Simulation summary

compound & space group & functional & result \\
\hline
IrGa & P6₃/mmc & LAK & unit cell volume 66.18 Å³; number of atoms in the cell 4; volume per atom 16.54 Å³ \\
Zr₃Cd & Pm-3m & HISS & unit cell volume (4 atoms) 88.92 Å³ \\
In₄TeSeS₂ & Cm & PBEsol+D3(BJ) & unit cell volume (16 atoms) 449.5 Å³ \\
MgIn₂O₄ & Cmcm & HSE06 & unit cell volume 325.0 Å³; number of formula units Z 4 \\
AgZnGaTe3 & Cm & HSE06 & unit cell volume (Z = 2) 363.6 Å³; volume per atom 30.30 Å³ \\
BaSe₃S₄ & P3 & PBEsol & unit cell volume 642.2 Å³; number of formula units Z 3 \\
In₄Ga₄SSe₇ & P3m1 & PBE+D3(BJ) & unit cell volume (16 atoms) 423.0 Å³ \\
Cs2RbP7 & Cm & r²SCAN+rVV10 & unit cell volume 665.0 Å³; number of formula units Z 2 \\
CuNOF₄ & I4cm & r²SCAN+U+rVV10 & unit cell volume (28 atoms) 360.9 Å³; volume per atom 12.89 Å³ \\
MgSiN₂ & R3m & PET-OMAD-S+D3(BJ) (machine-learned potential) & unit cell volume (hexagonal axes) 127.8 Å³; number of formula units Z 3 \\
NbN & Pm-3m & optB88-vdW & unit cell volume (6 atoms) 77.23 Å³; volume per atom 12.87 Å³ \\
SrZn & Cmcm & r²SCAN & unit cell volume (8 atoms) 250.8 Å³ \\
antifluorite Mg2Ge & Fm-3m & HSE06+D3 & unit cell volume (Z = 4) 246.1 Å³; volume per atom 20.51 Å³ \\
AgNiCu₂ & Cm & SevenNet-0 (machine-learned potential) & unit cell volume (Z = 2) 105.0 Å³; volume per atom 13.12 Å³ \\
ZrPt₂Se₃Te₃ & Cm & r²SCAN+D3(BJ) & unit cell volume (18 atoms) 439.0 Å³ \\
SrO₄ & C2/c & vdW-DF2 & unit cell volume 266.2 Å³; number of formula units Z 4 \\